Computed values

Compound & Space group & Method & Result \\
\hline
C$_{3}$GaYb & P6/mmm & DFT (r2SCAN) & volume of the unit cell 134.0 Å³; number of atoms in the cell 10; volume per atom 13.40 Å³ \\
AlB2N2As & Cm & revPBE+D3(BJ) & volume of the conventional unit cell (12 atoms) 179.9 Å³ \\
RbSrRhF6 & Imma & DFT (r2SCAN) & cell volume (Z = 4) 608.0 Å³; volume per atom 16.89 Å³ \\
CaLaZnSbO6 & Cm & hybrid DFT (HSE06) & volume of the conventional unit cell 250.3 Å³; number of formula units Z 2 \\
NbV & Cmmm & DFT (r2SCAN) & unit cell volume 63.36 Å³; number of atoms in the cell 4 \\
CaF2-type Ga$_{2}$Pt & - & RPBE & volume of the conventional unit cell (12 atoms) 222.9 Å³; volume per atom 18.57 Å³ \\
BeO$_{4}$V$_{2}$ & I4$_{1}$/a & r2SCAN+U & unit cell volume (28 atoms) 253.7 Å³ \\
O3-NaO$_{2}$Sc & - & PET-OMat-S (machine-learned potential) & cell volume V (hexagonal axes) 144.3 Å³; number of atoms in the cell 12; volume per atom 12.02 Å³ \\
Cd$_{5}$Mg$_{4}$Se$_{8}$Te$_{2}$Zn & Cm & SevenNet-l3i5+D3(BJ) (machine-learned potential) & unit-cell volume (40 atoms) 1130 Å³ \\
Cu$_{2}$NbSi$_{4}$Ta & P4mm & WC & unit-cell volume 110.6 Å³; number of formula units Z 1; volume per atom 13.83 Å³ \\
AgCu$_{2}$F$_{8}$Sr & I-4 & r2SCAN+U & cell volume V 322.8 Å³; number of formula units Z 2; volume per atom 13.45 Å³ \\
TiAl3-type InPd$_{3}$ & - & DFT (r2SCAN) & cell volume (Z = 2) 127.9 Å³ \\
Nb$_{2}$O$_{9}$Sr$_{4}$ & P1 & DFT (r2SCAN) & volume of the conventional unit cell 432.0 Å³; number of atoms in the cell 30; volume per atom 14.40 Å³ \\
CrMnPt$_{6}$ & P4/mmm & DFT (r2SCAN) & conventional cell volume 119.2 Å³; number of formula units Z 1; volume per atom 14.90 Å³ \\
BiITe & P3m1 & r2SCAN+D3(BJ) & unit cell volume 115.8 Å³; number of atoms in the cell 3 \\
Pd$_{2}$RuSc$_{4}$Zn & R-3m & MACE-MPA-0 (machine-learned potential) & cell volume V (hexagonal axes, 24 atoms) 427.5 Å³ \\